Calculated properties

Crystal; Symmetry; Theory; Result; lab value
Y₃Se; #166; r²SCAN+rVV10; "energy above hull 42 meV/atom; cohesive energy 4.91 eV/atom; states at Fermi level 0.70 per eV per atom; unenhanced Sommerfeld coefficient 6.64 mJ/(mol K²); density 4.83 g/cm³"; -
CsAg2Sb; R-3m; r²SCAN+rVV10; "energy above hull 123 meV/atom; cohesive energy 2.67 eV/atom; states at Fermi level 0.14 per eV per atom; unenhanced Sommerfeld coefficient 1.32 mJ/(mol K²); density 5.97 g/cm³; formation energy with spin-orbit coupling -0.186 eV/atom"; -
Fe14CoGa; Cmmm; r²SCAN; "energy above hull 6 meV/atom; cohesive energy 4.62 eV/atom; states at Fermi level 0.45 per eV per atom; unenhanced Sommerfeld coefficient 17.1 mJ/(mol K²); density 8.02 g/cm³"; -
K2NaMgF6; Fm-3m; r²SCAN; "energy above hull 64 meV/atom; cohesive energy 3.91 eV/atom; states at Fermi level 0.81 per eV per atom; unenhanced Sommerfeld coefficient 19.1 mJ/(mol K²); density 2.78 g/cm³"; -
YNb₂Fe₂; #139; r²SCAN; "energy above hull 181 meV/atom; cohesive energy 5.11 eV/atom; states at Fermi level 0.55 per eV per atom; unenhanced Sommerfeld coefficient 6.50 mJ/(mol K²); density 7.09 g/cm³"; -
KIr₂O₆; #162; r²SCAN; "energy above hull 27 meV/atom; cohesive energy 4.56 eV/atom; states at Fermi level 0.13 per eV per atom; unenhanced Sommerfeld coefficient 2.70 mJ/(mol K²); density 6.25 g/cm³; formation energy with spin-orbit coupling -1.021 eV/atom"; -
SrSbAs; #35; r²SCAN+rVV10; "energy above hull 6 meV/atom; cohesive energy 3.48 eV/atom; states at Fermi level 0.26 per eV per atom; unenhanced Sommerfeld coefficient 1.86 mJ/(mol K²); density 5.47 g/cm³; formation energy with spin-orbit coupling -0.881 eV/atom"; -
Au₄GeBi; #216; r²SCAN; "energy above hull 171 meV/atom; cohesive energy 3.14 eV/atom; states at Fermi level 0.39 per eV per atom; unenhanced Sommerfeld coefficient 5.52 mJ/(mol K²); density 14.38 g/cm³; formation energy with spin-orbit coupling 0.189 eV/atom"; -
MgRhSi₃; #44; r²SCAN; "energy above hull 120 meV/atom; cohesive energy 4.56 eV/atom; states at Fermi level 0.23 per eV per atom; unenhanced Sommerfeld coefficient 2.70 mJ/(mol K²); density 4.47 g/cm³"; -
Ba₄InGe₃; #25; r²SCAN; "energy above hull 18 meV/atom; cohesive energy 3.45 eV/atom; states at Fermi level 0.35 per eV per atom; unenhanced Sommerfeld coefficient 6.64 mJ/(mol K²); density 5.19 g/cm³"; -
NbFe₂Pt₈; #12; r²SCAN; "energy above hull 37 meV/atom; cohesive energy 5.98 eV/atom; states at Fermi level 0.66 per eV per atom; unenhanced Sommerfeld coefficient 17.2 mJ/(mol K²); density 17.72 g/cm³; formation energy with spin-orbit coupling -0.401 eV/atom"; -
A15 tantalum metal (Ta); -; r²SCAN; "energy above hull 26 meV/atom; cohesive energy 7.94 eV/atom; states at Fermi level 0.48 per eV per atom; unenhanced Sommerfeld coefficient 1.13 mJ/(mol K²); density 16.24 g/cm³; formation energy with spin-orbit coupling 0.013 eV/atom"; Ta (Im-3m): cohesive energy 782 kJ/mol (atomisation enthalpy), Sommerfeld coefficient 5.9 mJ/(mol K²) (normal state, low-temperature heat capacity), density 16600 kg/m³ (at STP)
Eu2Cu(SO4)2(TeO3)2; P-1; r²SCAN; "energy above hull 0.0 meV/atom; cohesive energy 4.60 eV/atom; states at Fermi level 0.34 per eV per atom; unenhanced Sommerfeld coefficient 16.6 mJ/(mol K²); density 5.23 g/cm³; formation energy with spin-orbit coupling -1.818 eV/atom"; -
Na₃YPa₂Te₆; #12; r²SCAN+rVV10; "energy above hull 31 meV/atom; cohesive energy 4.26 eV/atom; states at Fermi level 0.54 per eV per atom; unenhanced Sommerfeld coefficient 15.4 mJ/(mol K²); density 6.13 g/cm³; formation energy with spin-orbit coupling -1.208 eV/atom"; -
Rb₃Cu₂PdF₉; #164; r²SCAN; "energy above hull 24 meV/atom; cohesive energy 3.75 eV/atom; states at Fermi level 0.18 per eV per atom; unenhanced Sommerfeld coefficient 6.5 mJ/(mol K²); density 5.15 g/cm³"; -
Y₆RuIn₃; #11; r²SCAN; "energy above hull 73 meV/atom; cohesive energy 4.28 eV/atom; states at Fermi level 0.52 per eV per atom; unenhanced Sommerfeld coefficient 12.2 mJ/(mol K²); density 6.16 g/cm³"; -